Simulation summary

compound	symmetry	functional	remark	total spin moment per formula unit [μB]
BaAc7Sb5Te2Se	R3m	r²SCAN+rVV10	-	0.00
CrMo<sub>2</sub>O<sub>6</sub>	P2<sub>1</sub>/c, monoclinic	DFT (PBE)	-	2.53
CaCrIrGe<sub>2</sub>	I-4m2, tetragonal	DFT (r2SCAN)	another spin order may be lower	2.89
ilmenite sodium niobium oxide	-	DFT (PBEsol)	-	0.00